## tetragonal silicon disulfide [I-42d, tetragonal], (100) plane strained biaxially by +1.6%
PBEsol on HSE06 bands + SOC results
direction-averaged μ_e at room temperature: 106.8 cm2/V·s
300 K electron mobility averaged within the strain plane: 112.4 cm2/V·s
electron mobility perpendicular to the strained plane at room temperature: 95.77 cm2/V·s
μ_h (300 K, directional average): 21.69 cm2/V·s
300 K average hole mobility in the plane of the applied strain: 18.66 cm2/V·s
300 K hole mobility in the direction normal to the strained plane: 27.76 cm2/V·s

## aluminum monoxycarbide [P-4m2, tetragonal]
PBEsol on HSE06 bands + SOC results
direction-averaged μ_e at room temperature: 518.4 cm2/V·s
basal-plane electron mobility at room temperature: 318.4 cm2/V·s
electron mobility along the c axis at room temperature: 918.4 cm2/V·s
μ_h (300 K, directional average): 61.61 cm2/V·s
μ_h,ab (300 K): 86.82 cm2/V·s